orthorhombic CdHg₄Se₃Te₂ in Imm2, no. 44, +1.6% biaxial strain in the (001) plane
functional: r²SCAN
largest Cd–ligand distance in the first coordination shell: 2.824 Å
strain component in the direction normal to (001): -2.473 %